Computed values

1. PbZn3SSe3 (Cm, #8): DFT-LDA cell volume 377.1 Å³, number of atoms in the cell 16
2. PtI2 (Pnma): r2SCAN+D4 volume of the conventional unit cell (12 atoms) 430.4 Å³
3. full-Heusler HfNi2Sn (Fm-3m): DFT-LDA volume of the unit cell 230.6 Å³, number of atoms in the cell 16, volume per atom 14.41 Å³
4. CdHg2Zn3Se6 (Pmm2): DFT (PBEsol) unit cell volume (12 atoms) 303.7 Å³
5. Sr4Sn2Sb3P (Cm, #8): PET-OMat-S (machine-learned potential) unit cell volume 680.7 Å³, number of atoms in the cell 20
6. MgNiAu2 (P4/mmm, #123): DFT (r2SCAN) unit cell volume 61.00 Å³, number of atoms in the cell 4
7. AuHF2 (P4/mmm, #123): DFT (PBE) cell volume V (4 atoms) 62.85 Å³
8. V5Ru3 (Cmmm, #65): DFT (r2SCAN) conventional cell volume 211.4 Å³, number of atoms in the cell 16
9. YCuGeS3 (P21/m, #11): DFT (PBEsol) conventional cell volume 240.6 Å³, number of formula units Z 2, volume per atom 20.05 Å³
10. Ge2SbGaTe5 (P3m1, #156): rVV10 cell volume (Z = 1) 269.7 Å³
11. NiYSe (Amm2, #38): SevenNet-0 (machine-learned potential) volume of the unit cell (6 atoms) 109.0 Å³
12. Zr2W (C2/m): hybrid DFT (HSE06) unit-cell volume 244.9 Å³, number of atoms in the cell 12
13. Rb2Hg3Sn2S8 (P-1, #2): optB88-vdW volume of the conventional unit cell 439.9 Å³, number of formula units Z 1
14. HfTiRuZn (I4/mmm, #139): DFT (r2SCAN) conventional cell volume 258.4 Å³, number of atoms in the cell 16
15. beta-MoNi4: PET-OMat-S (machine-learned potential) unit cell volume (Z = 2) 116.2 Å³, volume per atom 11.62 Å³
16. Ga2TeSe (Fmmm): DFT (PBE) unit cell volume 851.0 Å³, number of formula units Z 8